Calculated properties

* intermetallic CoInAgCu2 (Cmcm): HSE06 magnetic moment 0.36 μB/atom
* intermetallic LaFeGa4 (Pmma): r²SCAN magnetic moment 0.00 μB/atom
* Er3Pt2Si3 (erbium platinum silicide) (Cmcm): r²SCAN (remark: 4f moments left out) magnetic moment 0.00 μB/atom
* intermetallic La2MnRu2 (Immm): r²SCAN magnetic moment 0.00 μB/atom
* C8H14CoO12 (P-1): r²SCAN+U+rVV10 magnetic moment 0.09 μB/atom
* InAlNbTe5 (R3m): r²SCAN+rVV10 (remark: the magnetic order is undecided) magnetic moment 0.12 μB/atom
* Sn8Be7GeAs16 (I-4): r²SCANh magnetic moment 0.00 μB/atom
* Tl2NiGeO6 (C2/m): r²SCAN+U magnetic moment 0.00 μB/atom
* GdVO4 (P2/c), on the lattice of GdTaO4: TASK magnetic moment 1.17 μB/atom
* Ni8Ir2Ge (nickel iridium germanide) (C2/m): r²SCAN magnetic moment 0.42 μB/atom
* 2H-MoS2 (P6_3/mmc): vdW-DF-cx magnetic moment 0.00 μB/atom
* Al6(C3H8N6)F20·2H2O (Fmm2): r²SCAN+rVV10 magnetic moment 0.00 μB/atom
* AgRuTaO6 (silver ruthenium tantalum oxide) (P312): r²SCAN magnetic moment 0.22 μB/atom
* intermetallic ZrTiMo (P4/nmm): r²SCAN (remark: the magnetic order is undecided) magnetic moment 0.27 μB/atom
* MnBaAs2O8 (100) (C2/m), film thickness 8.1 Å: MGGAC (remark: not the ground state) magnetic moment 0.25 μB/atom
* Sc2MnNi2 (Immm): r²SCAN (remark: not the ground state) magnetic moment 0.74 μB/atom
* CuPt2ScO6 (copper platinum scandium oxide) (P-1): r²SCAN (remark: the magnetic order is undecided) magnetic moment 0.10 μB/atom
* PbAg4Na20Ge7Se28 (P1): HSEsol magnetic moment 0.00 μB/atom
* PrVO4 (praseodymium vanadium oxide) (P2_1/c): r²SCAN+U (remark: 4f moments left out) magnetic moment 0.00 μB/atom
* W2CoP3 (tungsten cobalt phosphide) (C2/m): r²SCAN magnetic moment 0.00 μB/atom
* FeNiZn4CdAg (Pmmm), 1 + 1 superlattice: LDA (remark: doubtful) magnetic moment 0.25 μB/atom
* Gd2OsB6 (gadolinium osmium boride) (Pbam): r²SCAN magnetic moment 1.56 μB/atom
* LaScO3 (lanthanum scandium oxide) (I4/mcm): r²SCAN magnetic moment 0.00 μB/atom
* MoTeO6 (R-3): r²SCAN magnetic moment 0.00 μB/atom
* Y2Cu2O3HSeS (R-3m): r²SCAN+D4 magnetic moment 0.00 μB/atom
* BiAl3Te6 (bismuth aluminum telluride) (C2): r²SCAN+rVV10 magnetic moment 0.00 μB/atom
* FeCoPd4Ni10 (C2/m), +1% uniaxial strain along [010], other dimensions held: BEEF-vdW magnetic moment 0.73 μB/atom
* BaYb2NiO5 (Immm): r²SCAN (remark: 4f moments left out) magnetic moment 0.22 μB/atom
* RbPu3F10 (C2/m): r²SCAN+U magnetic moment 1.07 μB/atom
* FeOF3 (P-1): r²SCAN+U+rVV10 magnetic moment 0.00 μB/atom
* MoTl3Br2Cl6 (P-1): r²SCAN+U+rVV10 magnetic moment 0.00 μB/atom
* CaNb2Ga4 (I4/mmm): r²SCAN magnetic moment 0.00 μB/atom